DFT results

Q: What does r2SCAN+rVV10 give for a cubic Mo(100)/cubic Na3OCl(100) junction (remark: this method failed a lab check: work of separation)?
A: The work of separation is 2.04 J/m^2.

Task: estimate the GGA-PBEsol result for ordered Sc0.6Ga0.4N in No. 166.
Answer: lowest zone-centre optic mode frequency (negative when imaginary) 92.69 cm⁻¹ and in-plane (⊥ c) lattice thermal conductivity at 300 K 10.47 W/m·K

Q: What does r²SCAN give for Ni2CrS4 (nickel chromium sulfide) in No. 12?
A: The calculated Eg is 0.0 eV.

Task: estimate the HSE result for post-perovskite calcium iridate.
Answer: m*_DOS,h 5.1 m_e and 300 K effective density of valence-band states NV 2.9e+20 per cm³

Q: What does r2SCAN with HSE06 band edges give for the point defect K_Ba in Ba(NO3)Cl in No. 62 (remark: further charges may be stable)?
A: The zero-phonon energy for electron capture at a centre of charge 0 is 3.10 eV, the relaxation energy for electron capture in charge state 0 is 1.64 eV, the average phonon energy for electron capture in charge state 0 is 30 meV, the Huang–Rhys factor S (lower bound, electron capture, q = 0) is 55.0, the classical NMP barrier (e⁻ capture, initial charge state 0) is 0.33 eV and the PL peak position for radiative electron capture by the 0 charge state is 1.46 eV.

Q: What does r2SCAN+U give for Ba3Ti2VO8 in P-3m1?
A: The electron effective mass in the ab plane is 3.2 m_e and the effective electron mass in the c direction is 11 m_e.

Task: estimate the r²SCAN result for YAg2GaS4 (yttrium silver gallium sulfide) in No. 1.
Answer: mean Ag Bader volume 21.9 Å³, mean Y Bader volume 14.7 Å³, mean Ga Bader volume 12.5 Å³ and mean S Bader volume 27.2 Å³

Q: What does r²SCAN give for Ni5GaAl2 in I4/mmm?
A: The Ni 3d projected DOS at the Fermi level (states/eV per Ni atom) is 0.71, the Ga 4s projected DOS at the Fermi level (states/eV per Ga atom) is 0.053, the Ga 4p projected DOS at the Fermi level (states/eV per Ga atom) is 0.34 and the Al 3p projected DOS at the Fermi level (states/eV per Al atom) is 0.24.

Q: What does r²SCAN give for F hopping between interstitial positions in ordered crystalline IGZO (-1 charge state) (remark: this method missed its lab check)?
A: The migration barrier along [0 1 0] is 0.99 eV.

Task: estimate the r2SCAN+rVV10 with HSE06 band edges result for the point defect Li_Zn in Cd2ZnSe3 (cadmium zinc selenide) in No. 44 (growth conditions most conducive to defect formation) (remark: further charges may be stable).
Answer: energy of defect formation with the Fermi level at the gap centre 0.27 eV

Q: What does r2SCAN+rVV10 give for TaOBr2 in No. 12?
A: The abs(CQ) for O is 1.03 MHz and the highest nuclear quadrupole resonance frequency of oxygen is 0.309 MHz.

Q: What does r2SCAN with spin–orbit coupling give for intermetallic Mn2Bi3 in No. 167?
A: The Mn orbital magnetic moment (spin quantization axis along c) is 0.070 μB and the orbital moment of Mn for a-axis magnetisation is 0.071 μB.

Task: estimate the HSE result for Ba3Fe2HfO9 (barium iron hafnium oxide) in No. 164.
Answer: largest sphere-integrated Fe moment magnitude 3.61 μB and largest sphere-integrated O moment magnitude 0.10 μB

Q: What does r²SCAN give for HfCo3B2 in P6/mmm?
A: The ΔHf is -0.5 eV atom⁻¹.

Task: estimate the r²SCAN result for amorphous Fe–Co–Ti–B (46 at.% Fe, 13 at.% Co, 10 at.% Ti and 31 at.% B) (remark: a learned potential made the glass).
Answer: specific heat capacity in the harmonic approximation at 100 K 0.230 kJ/(kg K), specific heat capacity in the harmonic approximation at 150 K 0.338 kJ/(kg K), specific heat capacity in the harmonic approximation at 200 K 0.410 kJ/(kg K), specific heat capacity in the harmonic approximation at 250 K 0.458 kJ/(kg K), specific heat capacity in the harmonic approximation at 300 K 0.491 kJ/(kg K) and specific heat capacity in the harmonic approximation at 400 K 0.532 kJ/(kg K)

Task: estimate the r²SCAN result for α-tantalum hemicarbide.
Answer: avg. on-site spring constant k of Ta 305 N/m and avg. on-site spring constant k of C 295 N/m